Computed values

According to r2SCAN with HSE06 band edges, potassium at the barium position in monoclinic Ba₅SrO₆ in C2/m (site 4g at 0 0.34 0, in the growth that favours it most) (remark: further charges may be stable) has a ΔEf(q = +1) with the Fermi energy at the VBM of 1.40 eV and a ΔEf(q = -1) with the Fermi energy at the VBM of 0.96 eV. According to r2SCAN+rVV10 with HSE06 band edges, antisite gallium on the copper sublattice in orthorhombic La₂CuGaSe₅ in Cmc2₁ (in the growth that favours it most) (remark: further charges may be stable) has a ΔEf(q = +2) with the Fermi energy at the VBM of -1.24 eV, a ΔEf(q = +1) with the Fermi energy at the VBM of -0.28 eV and a ΔEf(q = 0) with the Fermi energy at the VBM of 0.90 eV. According to r2SCAN with HSE06 band edges, nitrogen at the phosphorus position in monoclinic Cu₂P₇ in C2/m (site 8j at 0.12 0.34 0.17, in the growth that favours it most) has a ΔEf(q = 0) with the Fermi energy at the VBM of 1.54 eV, a ΔEf(q = -1) with the Fermi energy at the VBM of 2.73 eV and a ΔEf(q = -2) with the Fermi energy at the VBM of 4.10 eV. According to r2SCAN with HSE06 band edges, magnesium at the yttrium position in orthorhombic SrY₂O₄ in Cmcm (in the growth that favours it most) has a ΔEf(q = +1) with the Fermi energy at the VBM of 1.39 eV, a ΔEf(q = 0) with the Fermi energy at the VBM of 1.59 eV and a ΔEf(q = -1) with the Fermi energy at the VBM of 2.94 eV. According to r2SCAN+rVV10 with HSE06 band edges, the dysprosium self-interstitial in rhombohedral TlDySe₂ in R3̄m (in the growth that favours it most) has a ΔEf(q = +3) with the Fermi energy at the VBM of 1.31 eV, a ΔEf(q = +2) with the Fermi energy at the VBM of 1.82 eV, a ΔEf(q = +1) with the Fermi energy at the VBM of 2.35 eV, a ΔEf(q = 0) with the Fermi energy at the VBM of 3.61 eV and a ΔEf(q = -1) with the Fermi energy at the VBM of 5.09 eV. According to r2SCAN with HSE06 band edges, fluorine at the tellurium position in monoclinic Cu₂HfTe₃ in C2/m (site 4i at 0.42 0 0.64, in the growth that favours it most) has a ΔEf(q = +1) with the Fermi energy at the VBM of 1.42 eV and a ΔEf(q = 0) with the Fermi energy at the VBM of 1.90 eV. According to r2SCAN+rVV10 with HSE06 band edges, a hafnium monovacancy in monoclinic Hf₂TeS₆ in C2/m (in the growth that favours it most) has a ΔEf(q = +2) with the Fermi energy at the VBM of 0.90 eV, a ΔEf(q = +1) with the Fermi energy at the VBM of 1.28 eV, a ΔEf(q = 0) with the Fermi energy at the VBM of 1.33 eV, a ΔEf(q = -1) with the Fermi energy at the VBM of 2.82 eV and a ΔEf(q = -2) with the Fermi energy at the VBM of 3.86 eV. According to r2SCAN with HSE06 band edges, carbon at the arsenic position in orthorhombic BeSiAsP in I2₁2₁2₁ (in the growth that favours it most) has a ΔEf(q = 0) with the Fermi energy at the VBM of 2.29 eV and a ΔEf(q = -1) with the Fermi energy at the VBM of 2.36 eV. According to r2SCAN with HSE06 band edges, Sr vacancy in SrO2 in C2/c (in equilibrium with the phases into which the crystal would decompose) (remark: further charges may be stable) has a ΔEf(q = 0) with the Fermi energy at the VBM of 2.43 eV, a ΔEf(q = -1) with the Fermi energy at the VBM of 3.66 eV and a ΔEf(q = -2) with the Fermi energy at the VBM of 5.20 eV. At the r2SCAN with HSE06 band edges level, antisite tin on the nitrogen sublattice in spinel Sn₃N₄ in Fd3̄m (in equilibrium with the phases into which the crystal would decompose) shows a ΔEf(q = +3) with the Fermi energy at the VBM of 1.21 eV, a ΔEf(q = +2) with the Fermi energy at the VBM of 2.78 eV, a ΔEf(q = +1) with the Fermi energy at the VBM of 4.38 eV and a ΔEf(q = 0) with the Fermi energy at the VBM of 6.01 eV. At the r2SCAN+rVV10 with HSE06 band edges level, interstitial hydrogen in orthorhombic SrThBr₆ in Pmma (in the growth that favours it most) shows a ΔEf(q = +1) with the Fermi energy at the VBM of -0.32 eV, a ΔEf(q = 0) with the Fermi energy at the VBM of 2.73 eV and a ΔEf(q = -1) with the Fermi energy at the VBM of 4.14 eV. According to r2SCAN with HSE06 band edges, selenium at the sulfur position in monoclinic CuPt₂S₄ in P2/m (site 2n at 0.24 0.5 0.78, in the growth that favours it most) has a ΔEf(q = 0) with the Fermi energy at the VBM of 0.02 eV. According to r2SCAN+rVV10 with HSE06 band edges, antimony at the germanium position in β-GeSe₂ (site 4e at 0.16 0.5 0.3, in the growth that favours it most) has a ΔEf(q = +1) with the Fermi energy at the VBM of -0.07 eV, a ΔEf(q = 0) with the Fermi energy at the VBM of 0.95 eV and a ΔEf(q = -1) with the Fermi energy at the VBM of 2.46 eV. According to r2SCAN+rVV10 with HSE06 band edges, thulium at the cadmium position in tetragonal AgCd₂InS₄ in I4̄2m (in the growth that favours it most) has a ΔEf(q = +1) with the Fermi energy at the VBM of 0.15 eV and a ΔEf(q = 0) with the Fermi energy at the VBM of 1.89 eV. At the r2SCAN with HSE06 band edges level, Pb on Bi's site in Sr2Bi2O5 in P21/m (site 2e at 0.62 0.25 0.04, in the growth that favours it most) (remark: further charges may be stable) shows a ΔEf(q = 0) with the Fermi energy at the VBM of 0.67 eV and a ΔEf(q = -1) with the Fermi energy at the VBM of 2.09 eV. According to r2SCAN with HSE06 band edges, O on P's site in Zn2SnSiP4 in I-4 (in the growth that favours it most) (remark: further charges may be stable) has a ΔEf(q = +1) with the Fermi energy at the VBM of 1.33 eV, a ΔEf(q = 0) with the Fermi energy at the VBM of 2.43 eV and a ΔEf(q = -1) with the Fermi energy at the VBM of 3.52 eV. At the r2SCAN with HSE06 band edges level, Tb vacancy in TbPO4 in I41/amd (in the growth that favours it most) shows a ΔEf(q = +1) with the Fermi energy at the VBM of 6.27 eV, a ΔEf(q = -2) with the Fermi energy at the VBM of 8.94 eV and a ΔEf(q = -3) with the Fermi energy at the VBM of 11.51 eV. At the r2SCAN with HSE06 band edges level, interstitial hydrogen in orthorhombic AgAlO₂ (in equilibrium with the phases into which the crystal would decompose) shows a ΔEf(q = +1) with the Fermi energy at the VBM of -0.16 eV, a ΔEf(q = 0) with the Fermi energy at the VBM of 2.16 eV and a ΔEf(q = -1) with the Fermi energy at the VBM of 5.17 eV. At the r2SCAN+rVV10 with HSE06 band edges level, tin at the antimony position in triclinic Sb₈Se₃S₉ in P1̄ (site 2i at 0.14 0.82 0.53, in the growth that favours it most) shows a ΔEf(q = +1) with the Fermi energy at the VBM of -0.01 eV, a ΔEf(q = 0) with the Fermi energy at the VBM of 0.66 eV and a ΔEf(q = -1) with the Fermi energy at the VBM of 1.13 eV. At the r2SCAN with HSE06 band edges level, phosphorus at the nitrogen position in orthorhombic BaSi₆N₈ in Imm2 (site 4c at 0.22 0 0.54, in the growth that favours it most) (remark: further charges may be stable) shows a ΔEf(q = +1) with the Fermi energy at the VBM of 1.06 eV and a ΔEf(q = 0) with the Fermi energy at the VBM of 2.11 eV. At the r2SCAN+rVV10 with HSE06 band edges level, lithium at the lead position in rock-salt PbTe (in the growth that favours it most) shows a ΔEf(q = +1) with the Fermi energy at the VBM of 1.06 eV, a ΔEf(q = 0) with the Fermi energy at the VBM of 0.49 eV and a ΔEf(q = -1) with the Fermi energy at the VBM of 0.49 eV. At the r2SCAN with HSE06 band edges level, cobalt at the rhodium position in delafossite CuRhO₂ (in the growth that favours it most) shows a ΔEf(q = 0) with the Fermi energy at the VBM of 0.18 eV and a ΔEf(q = -1) with the Fermi energy at the VBM of 1.65 eV. At the r2SCAN with HSE06 band edges level, Al on Si's site in Zn2SiO4-III in Pnma (in the growth that favours it most) (remark: further charges may be stable) shows a ΔEf(q = 0) with the Fermi energy at the VBM of 2.07 eV and a ΔEf(q = -1) with the Fermi energy at the VBM of 4.00 eV. According to r2SCAN+rVV10 with HSE06 band edges, antisite copper on the arsenic sublattice in monoclinic CuAsO₄ in C2/m (in equilibrium with the phases into which the crystal would decompose) has a ΔEf(q = -1) with the Fermi energy at the VBM of 3.21 eV. At the r2SCAN with HSE06 band edges level, Pb on Bi's site in CaBi2Ta2O9 in Cmc21 (in the growth that favours it most) shows a ΔEf(q = 0) with the Fermi energy at the VBM of 1.21 eV and a ΔEf(q = -1) with the Fermi energy at the VBM of 2.32 eV. At the r2SCAN with HSE06 band edges level, interstitial hydrogen in monoclinic WO₃ in P2₁/c (in the growth that favours it most) shows a ΔEf(q = +1) with the Fermi energy at the VBM of -2.46 eV, a ΔEf(q = 0) with the Fermi energy at the VBM of 0.44 eV and a ΔEf(q = -1) with the Fermi energy at the VBM of 3.79 eV. According to r2SCAN with HSE06 band edges, N vacancy in CaMg2N2 in P-3m1 (in the growth that favours it most) has a ΔEf(q = +3) with the Fermi energy at the VBM of -1.73 eV, a ΔEf(q = +2) with the Fermi energy at the VBM of -1.64 eV, a ΔEf(q = +1) with the Fermi energy at the VBM of -0.74 eV, a ΔEf(q = 0) with the Fermi energy at the VBM of 2.46 eV and a ΔEf(q = -1) with the Fermi energy at the VBM of 6.13 eV. According to r2SCAN with HSE06 band edges, interstitial copper in cubic C in Fd3̄m (in the growth that favours it most) has a ΔEf(q = +1) with the Fermi energy at the VBM of 14.54 eV and a ΔEf(q = 0) with the Fermi energy at the VBM of 17.85 eV. According to r2SCAN with HSE06 band edges, interstitial hydrogen in brownmillerite Ca₂Al₂O₅ (in the growth that favours it most) has a ΔEf(q = +1) with the Fermi energy at the VBM of -1.05 eV and a ΔEf(q = -1) with the Fermi energy at the VBM of 4.65 eV. According to r2SCAN with HSE06 band edges, antisite gallium on the nitrogen sublattice in cubic GaN (in the growth that favours it most) (remark: further charges may be stable) has a ΔEf(q = +3) with the Fermi energy at the VBM of 2.00 eV, a ΔEf(q = +2) with the Fermi energy at the VBM of 3.00 eV, a ΔEf(q = +1) with the Fermi energy at the VBM of 4.33 eV, a ΔEf(q = 0) with the Fermi energy at the VBM of 6.44 eV, a ΔEf(q = -1) with the Fermi energy at the VBM of 9.16 eV and a ΔEf(q = -2) with the Fermi energy at the VBM of 12.85 eV. At the r2SCAN+rVV10 with HSE06 band edges level, O on Cl's site in C21H14BrClN2 in P-1 (in equilibrium with the phases into which the crystal would decompose) shows a ΔEf(q = +1) with the Fermi energy at the VBM of 1.15 eV, a ΔEf(q = 0) with the Fermi energy at the VBM of 0.58 eV and a ΔEf(q = -1) with the Fermi energy at the VBM of 2.78 eV. According to r2SCAN with HSE06 band edges, P vacancy in InAlP2 in P-4m2 (in the growth that favours it most) has a ΔEf(q = +3) with the Fermi energy at the VBM of 1.26 eV, a ΔEf(q = +2) with the Fermi energy at the VBM of 1.48 eV, a ΔEf(q = +1) with the Fermi energy at the VBM of 1.34 eV, a ΔEf(q = 0) with the Fermi energy at the VBM of 2.82 eV, a ΔEf(q = -1) with the Fermi energy at the VBM of 4.66 eV and a ΔEf(q = -2) with the Fermi energy at the VBM of 6.81 eV.